compound	space group	functional	result
GaCoLiF6	P42nm	r²SCAN+U	density of states effective mass for electrons 45 m0; effective DOS Nc (T = 300 K) 7.6e+21 per cm³; splitting between the lowest CB and the next like-spin CB 0.00 eV; hole density-of-states effective mass 33 m0; valence band effective density of states Nv at 300 K 4.7e+21 per cm³; spacing between the uppermost valence band and the next one of like spin 0.00 eV
C17H20N2	P21	r²SCAN+rVV10	density of states effective mass for electrons 15 m0; effective DOS Nc (T = 300 K) 1.5e+21 per cm³; energy separation between the two lowest conduction bands 0.00 eV; hole effective mass 20 m0; hole density-of-states effective mass 10 m0; valence band effective density of states Nv at 300 K 8.2e+20 per cm³
CoTiNbO6	P42nm	r²SCAN+U	density of states effective mass for electrons 1.0 m0; effective DOS Nc (T = 300 K) 2.5e+19 per cm³; energy separation between the two lowest conduction bands 0.44 eV; hole effective mass 1.9 m0; hole density-of-states effective mass 1.9 m0; valence band effective density of states Nv at 300 K 6.8e+19 per cm³
Sr6Sb3As	P21/c	r²SCAN+rVV10	density of states effective mass for electrons 0.22 m0; effective DOS Nc (T = 300 K) 2.5e+18 per cm³; energy separation between the two lowest conduction bands 0.18 eV; hole effective mass 1.9 m0; hole density-of-states effective mass 2.0 m0; valence band effective density of states Nv at 300 K 7.1e+19 per cm³
C14H18Cl2N2O2Ti	Cc	r²SCAN+rVV10	density of states effective mass for electrons 11 m0; effective DOS Nc (T = 300 K) 8.9e+20 per cm³; energy separation between the two lowest conduction bands 0.00 eV; hole effective mass 10 m0; hole density-of-states effective mass 7.3 m0; valence band effective density of states Nv at 300 K 4.9e+20 per cm³
HgAg2SiSe3S	Cm	r²SCAN+rVV10	density of states effective mass for electrons 0.19 m0; effective DOS Nc (T = 300 K) 2.1e+18 per cm³; energy separation between the two lowest conduction bands 1.66 eV; hole effective mass 0.88 m0; hole density-of-states effective mass 1.4 m0; valence band effective density of states Nv at 300 K 4.1e+19 per cm³
RhAc2K2O7	R-3c	r2SCAN	density of states effective mass for electrons 8.6 m0; effective DOS Nc (T = 300 K) 6.4e+20 per cm³; splitting between the lowest CB and the next like-spin CB 0.00 eV; hole effective mass 3.6 m0; hole density-of-states effective mass 3.8 m0; valence band effective density of states Nv at 300 K 1.9e+20 per cm³
Na5AuAs2	R-3m	r2SCAN	density of states effective mass for electrons 1.7 m0; effective DOS Nc (T = 300 K) 5.4e+19 per cm³; energy separation between the two lowest conduction bands 1.60 eV; hole effective mass 0.91 m0; hole density-of-states effective mass 2.7 m0; valence band effective density of states Nv at 300 K 1.1e+20 per cm³
Y2TbNa3Te6	C2/m	r²SCAN+rVV10	density of states effective mass for electrons 1.3 m0; effective DOS Nc (T = 300 K) 3.6e+19 per cm³; energy separation between the two lowest conduction bands 0.32 eV; hole effective mass 0.53 m0; hole density-of-states effective mass 1.1 m0; valence band effective density of states Nv at 300 K 2.7e+19 per cm³
SrF3	P21/m	r2SCAN	density of states effective mass for electrons 11 m0; effective DOS Nc (T = 300 K) 9.1e+20 per cm³; splitting between the lowest CB and the next like-spin CB 0.00 eV; hole effective mass 7.1 m0; hole density-of-states effective mass 5.8 m0; valence band effective density of states Nv at 300 K 3.5e+20 per cm³
CuNiFe4O8	C2/m	r²SCAN+U	density of states effective mass for electrons 2.6 m0; effective DOS Nc (T = 300 K) 1e+20 per cm³; splitting between the lowest CB and the next like-spin CB 0.08 eV; separation between Ec↑ and Ec↓ 0.82 eV; hole effective mass 3.3 m0; hole density-of-states effective mass 2.6 m0
SrCa7Mn5Ti3O24	Cm	r²SCAN+U	density of states effective mass for electrons 0.61 m0; effective DOS Nc (T = 300 K) 1.2e+19 per cm³; splitting between the lowest CB and the next like-spin CB 0.16 eV; separation between Ec↑ and Ec↓ 0.23 eV; hole effective mass 1.8 m0; hole density-of-states effective mass 2.2 m0
C3H10NBr	P21/m	r²SCAN+rVV10	density of states effective mass for electrons 2.3 m0; effective DOS Nc (T = 300 K) 8.8e+19 per cm³; energy separation between the two lowest conduction bands 0.31 eV; hole effective mass 7.1 m0; hole density-of-states effective mass 10 m0; valence band effective density of states Nv at 300 K 8.5e+20 per cm³
AlBiSr2Te5	Cmc21	r²SCAN+rVV10	density of states effective mass for electrons 0.46 m0; effective DOS Nc (T = 300 K) 7.7e+18 per cm³; energy separation between the two lowest conduction bands 0.17 eV; hole effective mass 0.63 m0; hole density-of-states effective mass 1.5 m0; valence band effective density of states Nv at 300 K 4.5e+19 per cm³
CuBaF6	P-1	r2SCAN	density of states effective mass for electrons 6.9 m0; effective DOS Nc (T = 300 K) 4.6e+20 per cm³; splitting between the lowest CB and the next like-spin CB 0.55 eV; hole effective mass 8.1 m0; hole density-of-states effective mass 11 m0; valence band effective density of states Nv at 300 K 9.8e+20 per cm³
PbAg2SrCl6	R-3	r²SCAN+rVV10	density of states effective mass for electrons 0.99 m0; effective DOS Nc (T = 300 K) 2.5e+19 per cm³; energy separation between the two lowest conduction bands 0.60 eV; hole effective mass 4.5 m0; hole density-of-states effective mass 10 m0; valence band effective density of states Nv at 300 K 8.1e+20 per cm³